* rhombohedral Ca4Pd2Au [R-3m]: PBEsol cell volume (hexagonal axes, Z = 3) 515.9 Å³
* K3SbS4 [Cmc21]: MACE-MPA-0 (machine-learned potential) cell volume (32 atoms) 1001 Å³
* triclinic C12H16Br2O2 [P-1]: r2SCAN+rVV10 cell volume 600.3 Å³, number of formula units Z 2, volume per atom 9.380 Å³
* trigonal TiC [P3m1]: SevenNet-l3i5 (machine-learned potential) cell volume 111.6 Å³, number of formula units Z 5
* monoclinic ordered Sn0.5Ge0.25Si0.25O2 [P2/m]: rigid-ion Morse (force field) cell volume 124.3 Å³, number of atoms in the cell 12
* cubic Cs6CaGe8 [Pa-3]: r2SCAN cell volume 2680 Å³, number of atoms in the cell 60, volume per atom 44.67 Å³
* cubic ordered In0.75Ga0.25N [P-43m]: PBEsol cell volume 115.1 Å³, number of atoms in the cell 8
* orthorhombic Ca2ScGaO5 [Pnma]: HSE06 cell volume (Z = 4) 468.7 Å³